Calculated properties

r²SCAN run on Cu6GaGe in P-6m2, #187 finished: unit cell volume = 98.09 Å³, number of atoms in the cell = 8